With r2SCAN+U+rVV10 shifted to the HSE06 gap, we obtain for monoclinic NaVCl$_4$ in C2/c a long-wavelength refractive index of 1.81, an ε$_{inf}$ of 3.28, a n(589 nm) of 1.87, a long-wavelength birefringence of 0.123, a birefringence at 589 nm of 0.160 and a photon energy hν at the 1 per micron onset of direct absorption of 2.88 eV.
With HSE06, we obtain for monoclinic AuRh(SO$_4$)$_2$ in C2/m an ε$_{inf}$ of 3.39, a RI of 1.84, a linear birefringence of 0.149, a sub-bandgap reflectance of 0.088 and an electronic polarizability α$_e$ of 17.7 Å³ per formula unit.